Computed values

When Zr5Sn3Si (space group P63/mcm) is calculated with r2SCAN, the shear modulus μ is 79.2 GPa, the Young's modulus E is 194 GPa, the Poisson's ratio is 0.22, the ρ is 7.29 g/cm³, the bulk modulus is 117 GPa and the universal elastic anisotropy (AU) is 0.01. When TiNi3Ga2 (space group P-3m1, No. 164) is calculated with r2SCAN, the shear modulus μ is 56.9 GPa, the Young's modulus E is 154 GPa, the Poisson's ratio is 0.36, the ρ is 8.20 g/cm³, the bulk modulus is 180 GPa and the universal elastic anisotropy (AU) is 2.6. Experiment gives Ni3Si (Pm-3m) a Young's modulus of 139.3 GPa. When Ni3Si (space group Pm-3m) is calculated with r2SCAN, the shear modulus μ is 117 GPa and the Young's modulus E is 302 GPa. When La2CrNi3As4 (space group P-4m2, No. 115) is calculated with r2SCAN, the shear modulus μ is 52.7 GPa, the Young's modulus E is 136 GPa, the Poisson's ratio is 0.29, the ρ is 7.54 g/cm³, the bulk modulus is 110 GPa and the universal elastic anisotropy (AU) is 0.23. We ran r2SCAN on IrPt4Zn5 (space group P4/mmm, No. 123) and found that its shear modulus μ is 67.1 GPa, its Young's modulus E is 181 GPa, its Poisson's ratio is 0.35, its ρ is 15.4 g/cm³, its bulk modulus is 201 GPa and its universal elastic anisotropy (AU) is 1.7. We ran r²SCAN+rVV10 on Ba2Ir2GeSi (space group P4mm, No. 99) and found that its shear modulus μ is 24.0 GPa, its Young's modulus E is 58.9 GPa, its Poisson's ratio is 0.23, its ρ is 7.54 g/cm³, its bulk modulus is 25.5 GPa and its universal elastic anisotropy (AU) is 6.1. We ran r2SCAN on Mg2TaIr3 (space group Cmmm, No. 65) and found that its shear modulus μ is 98.4 GPa, its Young's modulus E is 252 GPa, its Poisson's ratio is 0.28, its ρ is 14.6 g/cm³, its bulk modulus is 192 GPa and its universal elastic anisotropy (AU) is 0.46. When Y2MnCuC (space group P4/mmm) is calculated with r2SCAN, the shear modulus μ is 60.4 GPa, the Young's modulus E is 149 GPa, the Poisson's ratio is 0.23, the ρ is 5.48 g/cm³, the bulk modulus is 92.2 GPa and the universal elastic anisotropy (AU) is 0.63. We ran r2SCAN on EuP6N12H4 (space group Fmm2) and found that its shear modulus μ is 66.3 GPa, its Young's modulus E is 164 GPa, its Poisson's ratio is 0.23, its ρ is 3.45 g/cm³, its bulk modulus is 101 GPa and its universal elastic anisotropy (AU) is 0.37. As measured, NaOH (Cmcm) has a density of 2.03 g/cm³. When NaOH (space group Pbcm) is calculated with r2SCAN, the shear modulus μ is 26.5 GPa, the Young's modulus E is 66.1 GPa, the Poisson's ratio is 0.25, the ρ is 2.34 g/cm³, the bulk modulus is 43.5 GPa and the universal elastic anisotropy (AU) is 0.92. When ZnSe (F-43m) is measured, the shear modulus is 29.1 GPa and the Young's modulus is 70.3 GPa (polycrystal, CVD). We ran r2SCAN on zinc-blende ZnSe (space group F-43m, No. 216) and found that its shear modulus μ is 30 GPa and its Young's modulus E is 78 GPa. When ordered In0.5Ga0.5N (space group Pmc2_1, No. 26) is calculated with r2SCAN, the shear modulus μ is 78 GPa and the Young's modulus E is 202 GPa. When Hf4AuZnC2 (space group P-6m2) is calculated with r2SCAN, the shear modulus μ is 78.3 GPa, the Young's modulus E is 200 GPa, the Poisson's ratio is 0.28, the ρ is 12.7 g/cm³, the bulk modulus is 148 GPa and the universal elastic anisotropy (AU) is 0.26. When Y5Zr6NbN12 (space group P4/mmm, No. 123) is calculated with PBEsol, the shear modulus μ is 145 GPa and the Young's modulus E is 356 GPa. When CuCoGeS4 (space group Imma, No. 74) is calculated with r2SCAN, the shear modulus μ is 62.3 GPa, the Young's modulus E is 156 GPa, the Poisson's ratio is 0.26, the ρ is 4.70 g/cm³, the bulk modulus is 107 GPa and the universal elastic anisotropy (AU) is 0.31. When Sc4Rh3Sn (space group P4/mmm) is calculated with r2SCAN, the shear modulus μ is 50 GPa and the Young's modulus E is 131 GPa. When C2H12F6N2Si (space group Pnnm, No. 58) is calculated with r²SCAN+rVV10, the shear modulus μ is 4.8 GPa, the Young's modulus E is 13.2 GPa, the Poisson's ratio is 0.38, the ρ is 1.73 g/cm³, the bulk modulus is 17.1 GPa and the universal elastic anisotropy (AU) is 1.3. We ran r2SCAN on YRuGa2 (space group P2_1/m, No. 11) and found that its shear modulus μ is 49.1 GPa, its Young's modulus E is 128 GPa, its Poisson's ratio is 0.30, its ρ is 7.59 g/cm³, its bulk modulus is 105 GPa and its universal elastic anisotropy (AU) is 0.41. When La3Pt2AuIn3 (space group P-62m, No. 189) is calculated with r2SCAN, the shear modulus μ is 34.8 GPa, the Young's modulus E is 92.4 GPa, the Poisson's ratio is 0.33, the ρ is 10.2 g/cm³, the bulk modulus is 88.2 GPa and the universal elastic anisotropy (AU) is 0.56. We ran r²SCAN+U on spinel ZnCo2O4 and found that its shear modulus μ is 94 GPa and its Young's modulus E is 249 GPa. We ran r2SCAN on SrY2PtO5 (space group P4/mbm) and found that its shear modulus μ is 47.8 GPa, its Young's modulus E is 129 GPa, its Poisson's ratio is 0.35, its ρ is 7.34 g/cm³, its bulk modulus is 147 GPa and its universal elastic anisotropy (AU) is 1.7. We ran r²SCAN+rVV10 on BaSrSeS (space group R3m, No. 160) and found that its shear modulus μ is 28.3 GPa, its Young's modulus E is 70.6 GPa, its Poisson's ratio is 0.25, its ρ is 4.43 g/cm³, its bulk modulus is 46.5 GPa and its universal elastic anisotropy (AU) is 0.81. When Ti3Pt4Bi4 (space group I-42m, No. 121) is calculated with r2SCAN, the shear modulus μ is 39.1 GPa, the Young's modulus E is 106 GPa, the Poisson's ratio is 0.35, the ρ is 11.6 g/cm³, the bulk modulus is 116 GPa and the universal elastic anisotropy (AU) is 0.28. When Sr3Ca3SnS8 (space group R-3m, No. 166) is calculated with r²SCAN+rVV10, the shear modulus μ is 33.2 GPa, the Young's modulus E is 82.1 GPa, the Poisson's ratio is 0.24, the ρ is 3.23 g/cm³, the bulk modulus is 52.1 GPa and the universal elastic anisotropy (AU) is 0.35. When La2Pd3PtGa2 (space group P3m1) is calculated with r2SCAN, the shear modulus μ is 32.2 GPa, the Young's modulus E is 86.9 GPa, the Poisson's ratio is 0.35, the ρ is 9.38 g/cm³, the bulk modulus is 93.4 GPa and the universal elastic anisotropy (AU) is 0.23. We ran r2SCAN on beta-Li3TaO4 and found that its shear modulus μ is 64.9 GPa, its Young's modulus E is 161 GPa, its Poisson's ratio is 0.24, its ρ is 5.93 g/cm³, its bulk modulus is 101 GPa and its universal elastic anisotropy (AU) is 1.1. When TiTaMoO6 (space group P-31c) is calculated with r²SCAN+U, the shear modulus μ is 101 GPa, the Young's modulus E is 258 GPa, the Poisson's ratio is 0.28, the ρ is 6.81 g/cm³, the bulk modulus is 185 GPa and the universal elastic anisotropy (AU) is 0.61. We ran r²SCAN+rVV10 on AuV2Te6 (space group C2/m) and found that its shear modulus μ is 22.7 GPa, its Young's modulus E is 57.3 GPa, its Poisson's ratio is 0.26, its ρ is 7.42 g/cm³, its bulk modulus is 39.9 GPa and its universal elastic anisotropy (AU) is 0.79. Measurements on MoO3 (rhombic, Pnma) find a density of 4.7 g/cm³. When ReO3-type MoO3 (space group Pm-3m, No. 221) is calculated with r2SCAN, the shear modulus μ is 124 GPa, the Young's modulus E is 316 GPa, the Poisson's ratio is 0.27, the ρ is 4.39 g/cm³, the bulk modulus is 232 GPa and the universal elastic anisotropy (AU) is 2.6. Experimentally, LaCuSe2 (P21/c) has a density of 6.65 g/cm³ (monoclinic, X-ray). We ran r²SCAN+rVV10 on LaCuSe2 (space group P2_1/c, No. 14) and found that its shear modulus μ is 26.5 GPa, its Young's modulus E is 70.6 GPa, its Poisson's ratio is 0.33, its ρ is 6.37 g/cm³, its bulk modulus is 66.4 GPa and its universal elastic anisotropy (AU) is 0.97. We ran r²SCAN+rVV10 on C22H14N2 (space group P-1) and found that its shear modulus μ is 5.5 GPa, its Young's modulus E is 14.5 GPa, its Poisson's ratio is 0.31, its ρ is 1.28 g/cm³, its bulk modulus is 9.2 GPa and its universal elastic anisotropy (AU) is 17. We ran r2SCAN on SrCo2Ge2 (space group I4/mmm, No. 139) and found that its shear modulus μ is 53 GPa and its Young's modulus E is 127 GPa.